Simulation summary

Cd3I5 (C2/m) by r2SCAN+rVV10 -> unit cell volume 1180 Å³, number of atoms in the cell 32
YAlSe3 (Pm) by r2SCAN+rVV10 -> unit cell volume (10 atoms) 277.3 Å³
GeF2 (Fm-3m) by MS2 -> unit cell volume 160.3 Å³, number of formula units Z 4, volume per atom 13.36 Å³
Pt2BiTe (R-3m) by r2SCAN+rVV10 -> unit cell volume (hexagonal axes, 24 atoms) 574.3 Å³, volume per atom 23.93 Å³